Calculated properties

Within r²SCAN+rVV10, Rb2KAu3Sb2 (R-3m) is found to have a volume of the unit cell (hexagonal axes, 24 atoms) of 761.0 Å³.
Within PET-OMat-S (machine-learned potential), Sr2TiMnO6 (P4/mmm) (remark: not the ground state) is found to have a volume of the unit cell (10 atoms) of 119.6 Å³ and a volume per atom of 11.96 Å³.
carbon (C) (No. 139) was studied in rVV10, where its volume of the unit cell (4 atoms) equals 30.01 Å³.
Within BLYP, K2Sn2S5 (C2/c) is found to have a volume of the unit cell of 1080 Å³ and a number of atoms in the cell of 36.
Sr2HfBiO6 (strontium hafnium bismuth oxide) (No. 14) was studied in MACE-MPA-0 (machine-learned potential), where its volume of the unit cell (20 atoms) equals 299.0 Å³.
Within HSE06, HfTi3O8 (P2/c) is found to have a volume of the unit cell (24 atoms) of 255.6 Å³ and a volume per atom of 10.65 Å³.
Within r2SCAN, BaMgAgAl intermetallic (No. 160) is found to have a volume of the unit cell (hexagonal axes) of 354.7 Å³, a number of formula units Z of 3 and a volume per atom of 29.56 Å³.
LaFeCuAl5 intermetallic (No. 5) was studied in PBEsol, where its volume of the unit cell (16 atoms) equals 272.8 Å³.
TiVIr2O8 (titanium vanadium iridium oxide) (No. 71) was studied in PBEsol, where its volume of the unit cell (Z = 2) equals 247.3 Å³.
Zr2NiSb (Amm2) was studied in PBEsol, where its volume of the unit cell (8 atoms) equals 153.9 Å³.
TlCaGeBr5 (No. 15) was studied in r²SCAN+rVV10, where its volume of the unit cell (32 atoms) equals 1094 Å³.
Within PBE0, K2CuIn3Se6 (potassium copper indium selenide) (No. 15) is found to have a volume of the unit cell (Z = 8) of 2870 Å³.
Ce4O4Br3Cl (No. 38) was studied in r²SCAN+rVV10, where its volume of the unit cell equals 484.6 Å³ and its number of formula units Z equals 2.
CaSiTeO6 (No. 149) was studied in r2SCAN, where its volume of the unit cell equals 106.5 Å³, its number of formula units Z equals 1 and its volume per atom equals 11.83 Å³.
Within r²SCAN+rVV10, Cs2Rb6H3O (No. 166) is found to have a volume of the unit cell (hexagonal axes) of 1567 Å³ and a number of formula units Z of 3.
Sr2CaCr3Ni3P6 (No. 22) was studied in PBEsol, where its volume of the unit cell equals 975.1 Å³, its number of formula units Z equals 4 and its volume per atom equals 16.25 Å³.